First-principles data

Crystal  Symmetry  System  Functional  Remark  Result
Ni<sub>4</sub>S  P-42<sub>1</sub>c, no. 114  -  DFT-r2SCAN  -  nearest neighbours (Ni–S) 2.17 Å
AuSnBi2  P4/nmm  119Sn Mössbauer spectrum  r²SCAN+rVV10  -  isomer shift against CaSnO3 or SnO2 (Sn) 2.45 mm/s
SnAgNa<sub>2</sub>Br<sub>5</sub>  Cmc2<sub>1</sub>, no. 36  -  r²SCAN+rVV10  -  energy above hull 68 meV/atom; cohesive energy 2.92 eV/atom; density 4.22 g/cm³; formation energy with spin-orbit coupling -1.099 eV/atom
Sb(SO<sub>4</sub>)(OH)·H<sub>2</sub>O  P2<sub>1</sub>/c, no. 14  -  r²SCAN+rVV10  -  field gradient Vzz (Sb) -30.3 ×10²¹ V/m²; field gradient's asymmetry (Sb) 0.10; quadrupole coupling size (Sb) 397 MHz; highest NQR line (Sb) 119 MHz; field gradient Vzz (S) 3.68 ×10²¹ V/m²; field gradient's asymmetry (S) 0.53
Ag<sub>4</sub>LaBa<sub>3</sub>  P4/mmm, no. 123  -  DFT-r2SCAN  -  reflectance (450 nm) 44 %; reflectance (550 nm) 34 %; reflectance (633 nm) 36 %; reflectance (650 nm) 37 %
NiCu<sub>2</sub>O<sub>2</sub>  C2/c, no. 15  90° spin spiral  DFT-HSE06  doubtful: the k-mesh, or the interpolation on it, may be too coarse  energy relative to the parallel start 7.220 meV per Ni atom
SrBe3O4  P-62c  Ga on Be's site, site 4f at 1/3 2/3 0.57  r²SCAN with HSE06 band edges  -  emission width at 300 K (hole capture at charge -1) 0.87 eV
Ni<sub>9</sub>ZnO<sub>10</sub>  P-1, no. 2  -  r²SCAN+U and HSE06  -  strongest infrared line 370 cm-1; strongest infrared line's intensity 3272 km/mol; total infrared intensity 11274 km/mol; highest polar longitudinal frequency 591 cm-1
Ni<sub>2</sub>ScB  P6<sub>2</sub>22, no. 180  -  DFT-r2SCAN  -  states at the Fermi level per eV per atom of its element (Sc 3d) 0.29; states at the Fermi level per eV per atom of its element (Ni 3d) 0.13; states at the Fermi level per eV per atom of its element (B 2p) 0.10
beta-Ta  P4<sub>2</sub>/mnm, no. 136  -  DFT-r2SCAN  -  elastic constant (C11) 313 GPa; elastic constant (C12) 142 GPa; elastic constant (C13) 152 GPa; elastic constant (C33) 329 GPa; elastic constant (C44) 47.9 GPa; elastic constant (C66) 74.7 GPa
C<sub>15</sub>H<sub>14</sub>N<sub>2</sub>O<sub>3</sub>  Cc, no. 9  -  r²SCAN+rVV10  -  energy above hull 261 meV/atom; cohesive energy 5.03 eV/atom; density 1.45 g/cm³
Ru2As2TeSe  P-1  -  DFT-r2SCAN  -  calculated band gap 0.92 eV
ScBi2InO6  R3  Sn substituting for Bi (site 2 of 2), 1 in 8  DFT-PBEsol  -  net spin moment of the cell 1 μB; largest spin moment on one atom 0.197 μB
Co<sub>2</sub>TiScSb<sub>2</sub>  Pmn2<sub>1</sub>, no. 31  -  r²SCAN with spin–orbit coupling  -  magnetic anisotropy energy 0.0010 meV per magnetic atom
B2 PuTe  -  -  SevenNet-l3i5 (machine-learned potential)  -  longitudinal speed of sound in a polycrystal 2.853 km/s; transverse speed of sound in a polycrystal 1.274 km/s; elastic Debye temperature 141.7 K
GaTi<sub>4</sub>N<sub>2</sub>  Cmcm, no. 63  -  DFT-r2SCAN  -  calculated band gap 0.00 eV
Ga<sub>2</sub>CuIr<sub>4</sub>Mn  P4/mmm, no. 123  -  PET-OMat-S (machine-learned potential)  not the ground state  shear modulus (Hill average) 90.44 GPa; Young's modulus (Hill average) 239.7 GPa; elastic constant C11 374.8 GPa; elastic constant C12 119.7 GPa; elastic constant C13 190.4 GPa; elastic constant C33 303.6 GPa
Rh<sub>6</sub>FeTa  P4/mmm, no. 123  -  DFT-r2SCAN  -  states at Fermi level with spin-orbit coupling 0.64 per eV per atom; cohesive energy with spin-orbit coupling 5.83 eV/atom
Zn<sub>4</sub>PdRh  C2/m, no. 12  -  DFT-r2SCAN  -  electrons per atom (filled shells, Rh 4d) 8.8; band centre from the Fermi level (filled shells, Rh 4d) -2.32 eV; electrons per atom (filled shells, Pd 4d) 9.6; band centre from the Fermi level (filled shells, Pd 4d) -3.43 eV; electrons per atom (filled shells, Zn 3d) 10; band centre from the Fermi level (filled shells, Zn 3d) -7.61 eV
Mg2GaSbN4  Pmn21  at 600 K  DFT-r2SCAN  -  lattice thermal conductivity (a) 33 W/(m K); lattice thermal conductivity (b) 20 W/(m K); lattice thermal conductivity (c) 27 W/(m K)
SnCdSbAs  Cc, no. 9  hole-type charge carriers  r²SCAN with spin–orbit coupling  The undoped crystal's own electrons and holes change the coefficient by 10 μV/K or more up to 10¹⁹ per cm³ at 300 K, up to 10¹⁹ at 600 K and up to 10²⁰ at 900 K, and the second set's often at heavier doping and lower temperature too. Those values, of which some even have their sign reversed, hang on the gap, and on giving electrons and holes the same relaxation time. r2SCAN usually makes a gap too narrow. HSE06 gives these bands a gap of 0.09 eV  highest power factor over relaxation time (with a coefficient of at least 100 microvolt per K, 300 K) 4.3 ×10¹⁰ W/(m K² s); highest power factor over relaxation time (with a coefficient of at least 100 microvolt per K, 600 K) 18 ×10¹⁰ W/(m K² s); highest power factor over relaxation time (with a coefficient of at least 100 microvolt per K, 900 K) 38 ×10¹⁰ W/(m K² s)
AuPtYCa  Amm2, no. 38  -  DFT-r2SCAN  -  nearest neighbours (Pt–Au) 2.88 Å; nearest neighbours (Ca–Pt) 2.96 Å; nearest neighbours (Y–Pt) 2.98 Å
Mn3Si2Te6  P-31c  -  r²SCAN+rVV10  -  elastic constant (C11) 87.6 GPa; elastic constant (C12) 27.3 GPa; elastic constant (C13) 20.8 GPa; elastic constant (C33) 53.5 GPa; elastic constant (C44) 21.8 GPa; elastic constant (C15) 3.7 GPa
MgZrN2  Pnma  holes  HSE06 with spin–orbit coupling  -  highest power factor over relaxation time (300 K) 4.9 ×10¹⁰ W/(m K² s); highest power factor over relaxation time (600 K) 16 ×10¹⁰ W/(m K² s); highest power factor over relaxation time (900 K) 36 ×10¹⁰ W/(m K² s)